Simulation summary

crystal; symmetry; system; theory; remark; result
MgRuPtGa; Pmmm; -; r2SCAN; -; "principal component of the electric field gradient at the magnesium site -0.70 ×10²¹ V/m²; η of the EFG at Mg 0.98; absolute value of eQV_zz/h at the magnesium nucleus 3.37 MHz; max. NQR freq. (Mg) 0.894 MHz; principal component of the electric field gradient at the ruthenium site 2.65 ×10²¹ V/m²"
CuFeO(AsO4); C2/c; transition: Néel; r2SCAN fit to orders; -; "MFA antiferromagnetic transition temperature T_N by energy-mapping analysis 395 K; θ_CW (fit to energies of magnetic configurations) -366 K; magnon bandwidth W from a fit to the energies of magnetic configurations 111 meV; magnon velocity v_m by energy-mapping analysis 23.6 km/s"
Cr3S4-type tricobalt tetraselenide; -; -; PBEsol; -; "shear modulus of elasticity 52 GPa; Young's modulus E 135 GPa"
RbMgBO3; P213; -; r2SCAN; signs depend on the cell's orientation; electronic contribution to the electro-optic coefficient r41 -0.18 pm/V